First-principles data

GAM predicts that trigonal Ge4SiC [P3m1, trigonal] (at 5 GPa) has an electronic density of states near the Fermi level (within about 0.2 eV) of 0.099 states/eV per atom.
r2SCAN predicts that Sc2WO6 [P42/mnm] has a phonon-induced slope of E_g(T) at 300 K without thermal expansion of -0.30 meV/K, an electron-phonon zero-point renormalization of the band gap (fixed lattice) of -499 meV and a constant-volume vibrational band-gap renormalisation at 300 K of -536 meV.
r2SCAN predicts that monoclinic MnIn2Cr2S6 [C2/m, monoclinic] (at 300 K) (remark: metallic, and in good metals electrons carry most of the heat; the lattice part leaves out scattering by electrons, so may be too high) has a lattice thermal conductivity (κ_l) along [100] of 2.4 W m-1 K-1, a κ_ph ∥ b of 2.1 W m-1 K-1 and a lattice thermal conductivity κ_l in the c direction of 2.0 W m-1 K-1.
r2SCAN+rVV10 predicts that monoclinic Tl2LaCeSe4 [P2/m, monoclinic] has an opposite-spin valence band edge below the VBM of 0.59 eV and a CBM offset between the two spin channels of 0.40 eV.